Simulation summary

| Crystal | Symmetry | Theory | Remark | Mean Fermi velocity [10⁵ m/s] |
|---|---|---|---|---|
| Pd2InAl | P4/mmm, no. 123 | mBEEF | doubtful | 9.130 |